Computed values

r2SCAN+D3(BJ) gives stannite Cu2CdSnTe4 a unit cell volume (Z = 2) of 474.8 Å³.

GGA-PBEsol predicts that Ag2CdSiS2Te2 [#42] has a cell volume of 823.2 Å³ and a number of formula units Z of 4.

AM05 predicts that Ti3Ta2Nb3C4 [#156] has a conventional cell volume of 160.2 Å³ and a number of formula units Z of 1.

rev-vdW-DF2 gives HfPdSi [#216] a cell volume (Z = 4) of 221.7 Å³.